DFT results

With r2SCAN, we obtain for ScIr₂Ga (#123) an electrons per atom (filled shells, Sc 3d) of 1.9, a band centre from the Fermi level (filled shells, Sc 3d) of -3.30 eV, an electrons per atom (filled shells, Ir 5d) of 8.1, a band centre from the Fermi level (filled shells, Ir 5d) of -3.42 eV, an electrons per atom (filled shells, Ga 4s) of 1.1 and a band centre from the Fermi level (filled shells, Ga 4s) of -8.38 eV. Calculations on Cs₂NaAu₃(CN)₆ (#194) with r2SCAN yield a bulk over shear modulus of 3.04, a longitudinal sound speed of 2.29 km/s, a transverse sound speed of 1.09 km/s, a mean sound speed of 1.23 km/s, a Debye temperature of 132 K and a minimum lattice thermal conductivity of 0.32 W/(m K).